r2SCAN+rVV10 run on P31c Si3N4(10-10) covered by Cmc21 Ca3Ti2O7(100) finished: work of separation = 2.31 J/m^2, shortest film–substrate distance = 1.61 Å, interfacial dipole = -2.95 eV
r2SCAN+rVV10 run on Fm-3m HfO2(110) covered by R-3c GaF3(10-14) finished: work of separation = 2.33 J/m^2, shortest film–substrate distance = 1.89 Å, interfacial dipole = 4.19 eV
r2SCAN+rVV10 run on I4/mcm Mo5Si3(110) on F-43m InP(110) (remark: this method failed a lab check: work of separation) finished: work of separation = 2.49 J/m^2
r2SCAN+rVV10 run on P63/mmc Ti(0001) on I41/a CaWO4(112), fit 3 (remark: this method failed a lab check: work of separation) finished: work of separation = 3.07 J/m^2
r2SCAN+rVV10 run on Pnma LaCrO3(100) covered by Fm-3m Rh2P(110) (remark: this method failed a lab check: work of separation) finished: work of separation = 1.52 J/m^2
r2SCAN+rVV10 run on F-43m ZnSe(110) covered by Cm ScAl3N4(010) [wurtzite (11-20)] finished: work of separation = 0.926 J/m^2, shortest film–substrate distance = 1.96 Å, interfacial dipole = -0.933 eV
r2SCAN+rVV10 run on Fddd RuGa2(010) covered by P-3m1 Ge2Sb2Te5(0001) finished: work of separation = 1.12 J/m^2, shortest film–substrate distance = 2.60 Å, interfacial dipole = -0.540 eV
r2SCAN+rVV10 run on F-43m AlP(110) covered by I41/amd MoB(001) (remark: this method failed a lab check: work of separation) finished: work of separation = 1.84 J/m^2
r2SCAN+rVV10 run on P-3m1 SrMg2As2(10-11) covered by I41/a SrAu2O4(112) finished: work of separation = 2.44 J/m^2, shortest film–substrate distance = 1.84 Å, interfacial dipole = 2.10 eV
r2SCAN+rVV10 run on Pm-3m TbHg(111) covered by P-3m1 PtTe2(0001) finished: work of separation = 1.89 J/m^2, shortest film–substrate distance = 2.82 Å, Φ(PtTe2) − Φ(TbHg) = 1.70 eV
r2SCAN+rVV10 run on Pnma Ca2Si(001) covered by I4/mmm Ba2ZrS4(001) finished: work of separation = 0.889 J/m^2, shortest film–substrate distance = 2.75 Å
r2SCAN+rVV10 run on Fm-3m Cu(111) covered by P41212 Ti5Si4(101) finished: work of separation = 3.10 J/m^2, shortest film–substrate distance = 2.21 Å, Φ(Ti5Si4) − Φ(Cu) = -0.472 eV